First-principles data

DFT-r2SCAN predicts that Hf5 Mn4 Zn1 in P4/mmm, no. 123 has a nearest neighbours (Hf–Mn) of 2.70 Å and a nearest neighbours (Hf–Zn) of 2.86 Å.
DFT-r2SCAN gives Cu5 Pt5 Sr2 in Pmmm, no. 47 a states at Fermi level with spin-orbit coupling of 0.37 per eV per atom.
DFT-r2SCAN gives O3 Ra1 Sn1 in Pm3̄m, no. 221 a bulk modulus of 152 GPa.
DFT-r2SCAN gives Ac3 O8 Pr1 Rb4 in R3̄m, no. 166 (remark: 4f levels left out) an energy above hull of 5 meV/atom, a density of 6.42 g/cm³ and a formation energy with spin-orbit coupling of -2.728 eV/atom.
r²SCAN with HSE06 band edges predicts that In on Cd's site in Cu2CdSiSeS3 in Cm has a transition level above valence band (+1/0) of 1.65 eV, a transition level below conduction band (+1/0) of 0.44 eV, a transition level above valence band (0/-1) of 1.85 eV and a transition level below conduction band (0/-1) of 0.24 eV.
r²SCAN+U+rVV10 predicts that Ni(HSeO₃)₂·4H₂O in C2/c, no. 15 (remark: elastically unstable) has an elastic constant (C11) of 50.3 GPa, an elastic constant (C12) of 22.4 GPa, an elastic constant (C13) of 36.0 GPa, an elastic constant (C22) of 40.3 GPa, an elastic constant (C23) of 23.3 GPa and an elastic constant (C33) of 88.1 GPa.
rev-vdW-DF2 gives Cd1 Cl3 Fr1 in P6₃/mmc, no. 194 (remark: doubtful: it includes the strain energy of another functional's geometry) an energy of formation of -1.6 eV per atom.
r²SCAN+rVV10 gives RbCeSiS4 in P21 an other spins edge below the valence band top of 1.54 eV and an other spins edge above the conduction band bottom of 0.75 eV.
r²SCAN with HSE06 band edges gives a fluorine dopant on a sulfur site in Cd1 Cu2 S2 Se2 Sn1 in C2, no. 5 (in the growth environment that most promotes this defect) a formation energy with Fermi level in mid gap of 0.99 eV.
DFT-r2SCAN gives spinel Mg₂GeO₄ a depth of the self-trapped hole's level of 1.87 eV, a hole self-trapping energy of 0.64 eV and a depth of the level of a hole self-trapped on O of 1.87 eV.
DFT-r2SCAN gives Ca1 Ni1 Zn1 in C2/m, no. 12 an elastic constant (C11) of 71.3 GPa, an elastic constant (C12) of 47.0 GPa, an elastic constant (C13) of 38.3 GPa, an elastic constant (C22) of 117 GPa, an elastic constant (C23) of 33.0 GPa and an elastic constant (C33) of 80.8 GPa.
HSE06 with spin–orbit coupling predicts that electron carriers in F4 Ga1 H7 N2 in C2/m, no. 12 has a highest power factor over relaxation time (300 K) of 3.0 ×10¹⁰ W/(m K² s), a highest power factor over relaxation time (600 K) of 8.3 ×10¹⁰ W/(m K² s) and a highest power factor over relaxation time (900 K) of 15 ×10¹⁰ W/(m K² s).
r²SCAN+rVV10 predicts that Cl1 I3 Sn2 in C2/m, no. 12 has a mean Bader basin volume (Sn) of 24.8 Å³, a mean Bader basin volume (I) of 45.9 Å³ and a mean Bader basin volume (Cl) of 30.3 Å³.
DFT-r2SCAN predicts that Al1 Au1 Zn1 in Fddd, no. 70 has a states at the Fermi level of 0.31 per eV per atom.
DFT-r2SCAN gives Cu1 F5 Zn1 in C2/c, no. 15 a shear modulus of 29.6 GPa, a Young's modulus of 79.5 GPa, a Poisson ratio of 0.34, a density of 4.52 g/cm³, a hydrostatic bulk modulus of 83.6 GPa and a universal anisotropy index of 4.8.
DFT-PBEsol gives La2AlI3 in P-3m1 (wavelength: 555, thickness: 200) a least plasma energy over polarisations of 0.10 eV, a ratio of the second-greatest to the greatest of the three principal plasma energies of 1, a reflectance at 555 nm of 15 %, a plasmonic quality −ε1/ε2 at 555 nm of 0.00, a lightness L* of 48 and a redness a* of 9.
r²SCAN+U gives Mn3CrO6 in R-3 a nearest neighbours (Mn–O) of 1.92 Å and a nearest neighbours (Cr–O) of 1.96 Å.
DFT-HSE06 predicts that S1 Sb2 Sc3 in Immm, no. 71 has a lowest optical phonon at the zone centre (negative if imaginary) of 68.82 cm⁻¹.
DFT-HSE06 gives the B2 Ba1 Co2 (100) surface in I4/mmm, no. 139 (film 12.6 angstroms in thickness) a calculated band gap of 0.0 eV.
DFT-HSE06 predicts that Ag2 Hf1 O6 S1 in Fm3̄m, no. 225 (at a pressure of 5 GPa) has a lattice constant a of 7.403 Å, a density of 8.550 g/cm³, a mean distance to the nearest neighbour of 1.885 Å, a shortest distance from Hf to its first shell of neighbours of 2.052 Å, a longest distance from Hf to its first shell of neighbours of 2.052 Å and a change in volume of -2.103 %.
DFT-r2SCAN gives Au3 P1 Sr2 in Fmmm, no. 69 a reflectance (450 nm) of 46 %, a reflectance (550 nm) of 51 %, a reflectance (633 nm) of 54 % and a reflectance (650 nm) of 54 %.
DFT-r2SCAN gives In8 Pd1 Sn2 in C2/m, no. 12 an interband ε2 (0.5 eV) of 162, an interband ε2 (0.75 eV) of 100, an interband ε2 (1 eV) of 71, an interband ε2 (1.25 eV) of 51, an interband ε2 (1.5 eV) of 41 and an interband ε2 (2 eV) of 26.
r²SCAN+U+rVV10 gives Ag1 Br6 Co2 in C2/c, no. 15 a net moment of 0.0 μB per atom.
DFT-r2SCAN gives Mo2 Ta5 in C2/m, no. 12 a states at the Fermi level of 0.80 per eV per atom.
AMSET (on r²SCAN's bands) predicts that Be2 S1 Se1 in Pmn2₁, no. 31 (wavelength: 248, thickness: 2000, diameter: 50, bias: 3, gap: HSE06, bands: semilocal) has a mobility of electrons in the photodiode of 549.6 cm²/(V s) and a mobility of holes in the photodiode of 252.6 cm²/(V s).
DFT-r2SCAN gives Cl5 Cu1 Fr2 in P4/mmm, no. 123 (+1.5% (001) biaxial strain, out-of-plane dimension fixed) (remark: doubtful: the k-mesh, or the interpolation on it, may be too coarse) a largest spin moment on one atom of 0.538 μB.
r²SCAN+rVV10 with HSE06 band edges gives a ZnPS₃/PtSe₂ van der Waals heterostructure an electron barrier from the lower sheet into the upper of 0.711 eV.
DFT-r2SCAN gives Co1 Mn3 W2 in R3̄m, no. 166 an interband ε2 (0.5 eV) of 71, an interband ε2 (0.75 eV) of 53, an interband ε2 (1 eV) of 46, an interband ε2 (1.25 eV) of 44, an interband ε2 (1.5 eV) of 39 and an interband ε2 (2 eV) of 32.
vdW-DF-cx predicts that an indium dopant on a cadmium site (site 4 of 4) in Cd2 S2 Te1 Zn1 in P3m1, no. 156 (dopant: In, 6.25%) (remark: doubtful: the moment doesn't fit the electron count, so bands are partly filled on this k-mesh) has a net spin moment of the cell of 0.612 μB and a largest spin moment on one atom of 0.170 μB.
r²SCAN+rVV10 gives Cl5 Cu1 Rb3 in Ibam, no. 72 an electron density of states mass of 14 m_e, an effective density of conduction states at 300 K of 1.3e+21 per cm³, a distance to the next conduction band of its spin of 0.00 eV, a distance to the conduction bottom of the other spin of 4.29 eV, a hole mass of 4.4 m_e and a hole density of states mass of 3.3 m_e.
DFT-r2SCAN predicts that B5 Ni12 Sn1 in Immm, no. 71 has a colour CIELAB (L*) of 81, a colour CIELAB (a*) of -1, a colour CIELAB (b*) of 5 and a colour CIELAB (C*) of 5.
DFT-r2SCAN gives B5 I1 Mg8 N10 in Imma, no. 74 (T = 600 K) a frequency below which heat is carried in 100 nm grains (50%) of 106 cm-1 and a frequency below which heat is carried in 100 nm grains (90%) of 295 cm-1.